Calculated properties

cubic ScPd in Pm-3m / DFT (r2SCAN) / heat capacity at constant volume (50 K): 21.2 J/(mol K) / heat capacity at constant volume (100 K): 36.4 J/(mol K) / heat capacity at constant volume (200 K): 45.6 J/(mol K) / heat capacity at constant volume (298 K): 47.8 J/(mol K) / heat capacity at constant volume (600 K): 49.4 J/(mol K) / heat capacity at constant volume (1000 K): 49.6 J/(mol K)